In$_5$Ga$_4$Sn (#8); DFT-r2SCAN; states at the Fermi level: 0.39 per eV per atom
MoPt2 (Immm), +1.6% biaxial strain in the (100) plane, other dimensions held; DFT-HSE06 (remark: without LO-TO splitting); top optical phonon: 171 cm⁻¹
NiPt$_3$ (#25); DFT-r2SCAN; interband ε2 (3 eV): 12; interband ε2 (5 eV): 5.4
Mg4ZnSe5 (R3m); GW (G0W0 from r2SCAN); calculated band gap: 3.64 eV
R$\bar{3}$m Sb(0001)/I$\bar{4}$2m Cu$_2$ZnSiTe$_4$(110) junction; r2SCAN+rVV10 (remark: this method failed a lab check: work of separation); work of separation: 0.373 J/m²
WMoTe$_2$S$_2$ (#26); r2SCAN+rVV10; density: 7.74 g/cm³; cohesive energy: 4.75 eV/atom
rock-salt InN, uniaxial [110] strain of +1.5%; r2SCAN+SOC; calculated smallest direct gap: 1.087 eV [experimental value: unstrained InN (wurtzite, P63mc): band gap = 0.7 eV (298 K, approximate)]
BaFeZnAs$_2$ (#129); DFT-r2SCAN; shear modulus: 32 GPa; Young's modulus: 80 GPa
ordered CdTe$_{0.25}$Se$_{0.75}$ (#215), $\mathrm{Se_{Cd}}$ center; r2SCAN+rVV10 with HSE06 band edges (remark: further charges may be stable); unpaired electrons (charge +2): 0.00; unpaired electrons (charge +1): 1; unpaired electrons (charge 0): 0.00; unpaired electrons (charge -2): 0.00
Y$_4$RuPt (#15); DFT-r2SCAN; colour CIELAB (L*): 74; colour CIELAB (a*): 2; colour CIELAB (b*): -1; colour CIELAB (C*): 2
BePbN$_2$ (#122); MACE-MPA-0 (machine-learned potential); shear modulus (Hill average): 70.43 GPa; Young's modulus (Hill average): 183.7 GPa; elastic constant C11: 230.7 GPa; elastic constant C12: 127.1 GPa; elastic constant C13: 123.2 GPa; elastic constant C33: 200.9 GPa
Cs₂PdI₆ (Fm3̄m); r2SCAN + SOC (remark: The undoped crystal's own electrons and holes change the coefficient by 10 μV/K or more up to 10²⁰ per cm³ at 300 K, up to 10²⁰ at 600 K and up to 10²¹ at 900 K, and the second set's often at heavier doping and lower temperature too. Those values, of which some even have their sign reversed, hang on the gap, and on giving electrons and holes the same relaxation time. r2SCAN usually makes a gap too narrow. HSE06 gives these bands a gap of 0.40 eV); undoped carriers of each sign (300 K): 1.6e+19 per cm³; undoped carriers of each sign (600 K): 7.2e+19 per cm³; undoped carriers of each sign (900 K): 1.7e+20 per cm³
VCr$_2$AlB$_4$ (#47); DFT-r2SCAN; energy of formation: -0.55 eV per atom
Zr$_5$FeSb$_3$ (#193); DFT-r2SCAN; states at the Fermi level per eV per atom of its element (Zr 4d): 0.78; states at the Fermi level per eV per atom of its element (Fe 3d): 0.33; states at the Fermi level per eV per atom of its element (Sb 5s): 0.009; states at the Fermi level per eV per atom of its element (Sb 5p): 0.089
Cs$_3$Rb$_3$NiF$_8$ (#166); r2SCAN+U; other spins edge below the valence band top: 0.22 eV; other spins edge above the conduction band bottom: 0.03 eV
SrLaIn2 (Pmmm); DFT-r2SCAN; electrons per atom (filled shells, La 5d): 2.2; band centre from the Fermi level (filled shells, La 5d): -1.75 eV; electrons per atom (filled shells, La 4f): 0.1; band centre from the Fermi level (filled shells, La 4f): -0.92 eV; electrons per atom (filled shells, In 5s): 1.3; band centre from the Fermi level (filled shells, In 5s): -5.15 eV
Pm$\bar{3}$m MgAg(111)/C2/c Y$_2$SiO$_5$(11$\bar{1}$) junction, coincidence cell 2; r2SCAN+rVV10; shortest distance across: 1.95 Å; interface dipole: 1.57 eV
K$_2$ScInO$_4$ (#164), superlattice with a 1 + 1 repeat; DFT-r2SCAN; volume: 14.1 Å³ per atom
Cu$_2$Ga$_2$Te$_3$S (#5); r2SCAN and r2SCAN+rVV10 (remark: signs depend on the cell's orientation); Pockels coefficient (r61): 2.67 pm/V; Pockels coefficient (r22): -0.83 pm/V
AlInPSb (#6), at the lattice parameters of AlGaPSb; r2SCAN+rVV10; calculated band gap: 0.46 eV
Y3Rh2PdIn3 (P-62m); DFT-r2SCAN (remark: metallic, and in good metals electrons carry most of the heat); bulk over shear modulus: 3.20; longitudinal sound speed: 4.27 km/s; transverse sound speed: 2.00 km/s; mean sound speed: 2.25 km/s; Debye temperature: 242 K; minimum lattice thermal conductivity: 0.60 W/(m K)
CsTaB2O6 (Pmn21), Ti on Ta's site; r2SCAN with HSE06 band edges (remark: further charges may be stable); emission width at 300 K (electron capture at charge 0): 0.83 eV
SrCa$_2$Ag$_2$ (#139); DFT-r2SCAN; volume: 31.8 Å³ per atom
Sr$_5$Ga$_2$F$_{16}$ (#68); DFT-r2SCAN; field gradient Vzz (Ga): -1.61 ×10²¹ V/m²; field gradient's asymmetry (Ga): 0.98; quadrupole coupling size (Ga): 6.65 MHz; highest NQR line (Ga): 3.82 MHz
Ba$_3$Ca$_2$As$_4$ (#12); r2SCAN+rVV10; electrons per atom (filled shells, Ba 5p): 6.0; band centre from the Fermi level (filled shells, Ba 5p): -13.43 eV; electrons per atom (filled shells, As 4s): 1.8; band centre from the Fermi level (filled shells, As 4s): -9.51 eV; electrons per atom (filled shells, As 4p): 4.7; band centre from the Fermi level (filled shells, As 4p): -1.45 eV
LaRhPb (#189); DFT-r2SCAN; resistivity times mean free path along worst axis: 21.6 ×10⁻¹⁶ Ω m²
La$_2$Ni$_4$AuSi$_3$ (#115); DFT-r2SCAN; shear modulus: 36.3 GPa; Young's modulus: 99.5 GPa; Poisson ratio: 0.37; density: 7.88 g/cm³; hydrostatic bulk modulus: 129 GPa; universal anisotropy index: 0.85
stannite Cu$_2$BeSnS$_4$, $\mathrm{Li_{Be}}$ center, in the growth limit that most favours this defect; r2SCAN with HSE06 band edges (remark: further charges may be stable); formation energy with Fermi level at valence band top (charge -1): 0.86 eV
Sr$_3$Fe$_2$ScO$_9$ (#164); DFT-r2SCAN; mean field temperature: 373 K; Curie Weiss temperature: 373 K; magnon bandwidth: 123 meV
KNdTe$_4$ (#125), T = 300 K; r2SCAN+rVV10; lattice thermal conductivity within one 100 nm grain (a): 1.3 W/(m K); lattice thermal conductivity within one 100 nm grain (b): 1.3 W/(m K); lattice thermal conductivity within one 100 nm grain (c): 0.46 W/(m K)
NaCuHfSe$_3$ (#62); DFT-r2SCAN; shear modulus: 18.5 GPa; Young's modulus: 47.9 GPa; Poisson ratio: 0.29; density: 6.24 g/cm³; hydrostatic bulk modulus: 35.0 GPa; universal anisotropy index: 3.8
Ca$_4$BiSbN (#107); r2SCAN+rVV10; states at the Fermi level: 0.40 per eV per atom